DFT results

According to PBEsol+U, MgZnO2 in Pmm2 has a cell volume (12 atoms) of 143.1 Å³ and a volume per atom of 11.93 Å³.
According to GGA-PBEsol, tetragonal ScHfSn in P4/nmm, No. 129 has a volume of the conventional unit cell of 135.7 Å³, a number of atoms in the cell of 6 and a volume per atom of 22.61 Å³.
According to r²SCAN, orthorhombic Cs₂CuAuF₈ in Immm, No. 71 has a unit cell volume (24 atoms) of 429.4 Å³.
According to r²SCAN, monoclinic In₂ZrF₆ in C2/m, No. 12 has a cell volume of 348.5 Å³ and a number of atoms in the cell of 18.
According to r²SCAN, K2GaAlS4 in I-4 has a conventional cell volume of 401.4 Å³ and a number of atoms in the cell of 16.
At the r²SCAN level, hexagonal SrAgGe in P-6m2, No. 187 shows a unit cell volume (3 atoms) of 74.73 Å³.
At the r²SCAN level, tetragonal CaScIr in P4/nmm, No. 129 shows a unit cell volume of 139.7 Å³ and a number of atoms in the cell of 6.
At the r²SCAN level, trigonal Mg₂HgZnS₄ in P3m1, No. 156 shows a cell volume of 181.3 Å³ and a number of formula units Z of 1.
According to PET-OMat-S (machine-learned potential), orthorhombic Fe₅Al₃ in Immm, No. 71 has a cell volume V of 185.9 Å³ and a number of formula units Z of 2.
According to r2SCAN+U, MgV3O8 in C2/c has a unit cell volume (96 atoms) of 1190 Å³.
According to LDA, Janus SnSSe has a unit-cell volume of 69.09 Å³ and a number of formula units Z of 1.
At the LDA level, trigonal MgZn₃S₃Te in P3m1, No. 156 shows a conventional cell volume of 174.7 Å³ and a number of atoms in the cell of 8.
At the r²SCAN level, tetragonal HfTiN₂ in P4/nmm, No. 129 shows a conventional cell volume of 85.60 Å³ and a number of formula units Z of 2.
According to r2SCAN+rVV10, monoclinic CsNaCdCl₄ in P2₁/m, No. 11 has a cell volume V (14 atoms) of 424.9 Å³.
At the LDA level, 2H-SiC in P6₃mc, No. 186 shows a cell volume of 40.76 Å³ and a number of atoms in the cell of 4.
According to r²SCAN, hexagonal LuSF in P6₃/mmc, No. 194 has a volume of the unit cell of 223.0 Å³ and a number of atoms in the cell of 12.
At the r2SCAN+rVV10 level, K2GeBr6 in I4/m shows a conventional cell volume (Z = 2) of 537.5 Å³.
According to r²SCAN, cubic Hf₂Ru₆B in Fm-3m, No. 225 has a volume of the unit cell of 511.9 Å³ and a number of atoms in the cell of 36.
At the PET-OMat-S (machine-learned potential) level, orthorhombic ZrPtGe in Pnma, No. 62 shows a unit-cell volume of 208.8 Å³ and a number of formula units Z of 4.
According to PET-MAD-S 1.6 (machine-learned potential), Al5As3Sb2 in Cm has a volume of the unit cell of 508.4 Å³, a number of atoms in the cell of 20 and a volume per atom of 25.42 Å³.
At the r2SCAN+U+rVV10 level, orthorhombic CuCrO₄ in Cmcm, No. 63 shows a volume of the conventional unit cell of 276.5 Å³ and a number of atoms in the cell of 24.
At the r2SCAN+rVV10 level, orthorhombic PbUO₄ in Pbcm, No. 57 shows a unit cell volume (24 atoms) of 361.2 Å³ and a volume per atom of 15.05 Å³.
According to r²SCAN, tetragonal RbMn₂AsO in I4mm, No. 107 has a unit cell volume of 208.5 Å³ and a number of formula units Z of 2.
According to r2SCAN+rVV10, Cs3SbS4 in R3m has a volume of the unit cell (hexagonal axes) of 830.9 Å³ and a number of formula units Z of 3.
According to r²SCAN, monoclinic LuCuSSe in C2/m, No. 12 has a volume of the unit cell (Z = 4) of 337.6 Å³.
According to r²SCAN, orthorhombic MoGe₂ in Pnma, No. 62 has a unit-cell volume (Z = 4) of 188.5 Å³ and a volume per atom of 15.71 Å³.
At the GGA-PBEsol level, trigonal Ga₄P₃Sb in P3m1, No. 156 shows a unit cell volume of 176.4 Å³ and a number of formula units Z of 1.
At the GGA-PBEsol level, rhombohedral BaNi₂As₂O₈ in R-3, No. 148 shows a unit cell volume (hexagonal axes) of 496.1 Å³ and a number of atoms in the cell of 39.
At the r2SCAN+rVV10 level, orthorhombic Ag₂CoGe₂Te₅ in Pca2₁, No. 29 shows a unit cell volume of 1980 Å³, a number of formula units Z of 8 and a volume per atom of 24.75 Å³.
At the r²SCAN level, CrMnGaN in P-3m1 shows a cell volume V (8 atoms) of 93.68 Å³ and a volume per atom of 11.71 Å³.
At the GGA-PBE level, hexagonal HfTaNi₆ in P-6m2, No. 187 shows a conventional cell volume (Z = 1) of 101.2 Å³.
According to GGA-PBEsol, Ni3Cu7 in C2/m has a unit cell volume of 221.4 Å³ and a number of formula units Z of 2.